Computed values

1. tetragonal GeSnSe<sub>2</sub> (No. 99): DFT-LDA cell volume 95.32 Å³, number of formula units Z 1
2. rhombohedral Fe<sub>4</sub>Ni (No. 166): DFT (r2SCAN) cell volume (hexagonal axes, Z = 3) 174.8 Å³, volume per atom 11.65 Å³
3. IrSbTe (P213): DFT (r2SCAN) cell volume 268.1 Å³, number of atoms in the cell 12, volume per atom 22.34 Å³
4. LaLuO3 (P21/m): DFT (PBE) cell volume (10 atoms) 148.3 Å³
5. orthorhombic strontium zincate (SrZnO<sub>2</sub>) (No. 62): r2SCANh cell volume 218.7 Å³, number of formula units Z 4
6. EuGe2-type barium silicide: r2SCAN+rVV10 cell volume 75.66 Å³, number of atoms in the cell 3
7. orthorhombic caesium triborate (CsB<sub>3</sub>O<sub>5</sub>) (No. 19): vdW-DF-cx cell volume (Z = 4) 484.2 Å³
8. monoclinic In<sub>4</sub>Ga<sub>2</sub>Sb<sub>3</sub>As<sub>3</sub> (No. 8): PET-OMAD-S (machine-learned potential) cell volume (Z = 2) 703.9 Å³, volume per atom 29.33 Å³
9. trigonal CaMg<sub>2</sub>Bi<sub>2</sub> (No. 164): PET-MAD-S 1.6 (machine-learned potential) cell volume (Z = 1) 152.1 Å³
10. monoclinic Mg<sub>2</sub>Pd<sub>3</sub>O<sub>8</sub> (No. 12): r2SCAN+rVV10 cell volume (Z = 2) 290.2 Å³, volume per atom 11.16 Å³
11. SiGeO4 (P-421m): DFT (PBE) cell volume 106.4 Å³, number of atoms in the cell 12
12. Zn3SeTe2 (Imm2): PET-OMat-S (machine-learned potential) cell volume (Z = 2) 330.0 Å³
13. monoclinic K<sub>4</sub>AuTlSn<sub>3</sub> (No. 9): DFT (r2SCAN) cell volume 1308 Å³, number of atoms in the cell 36
14. trigonal ScMg<sub>2</sub> (No. 164): DFT (r2SCAN) cell volume (6 atoms) 142.1 Å³, volume per atom 23.69 Å³
15. tetragonal stannic sulfide (SnS<sub>2</sub>) (No. 122): r2SCAN+rVV10 (remark: doubtful: it relaxed to a cell whose proportions differ from the given one's by over 8%) cell volume 324.3 Å³, number of formula units Z 4
16. BaInGa3 (I-4m2): TM cell volume (Z = 2) 232.6 Å³